Calculated properties

Ti3As4Se2S4 in P-3m1
functional: r²SCAN
cell volume (Z = 1): 303.4 Å³
volume per atom: 23.34 Å³

cubic hafnia in Fm$\bar{3}$m, cubic
functional: PBE
cell volume V (12 atoms): 132.3 Å³

Cl$_3$K$_2$Tl in Immm, orthorhombic
functional: HSE06
cell volume V (12 atoms): 394.0 Å³
volume per atom: 32.84 Å³

BeS$_4$TeZn$_4$ in R3m, rhombohedral
functional: PBEsol
unit-cell volume (hexagonal axes, 30 atoms): 594.1 Å³
volume per atom: 19.80 Å³